DFT results

MACE-MPA-0 (machine-learned potential) gives Ge2N2O in Cmc2_1 a cell volume V of 283.1 Å³ and a number of atoms in the cell of 20.
DFT (r2SCAN) predicts that InCu2BS4 in I-4 has a cell volume V of 279.4 Å³ and a number of atoms in the cell of 16.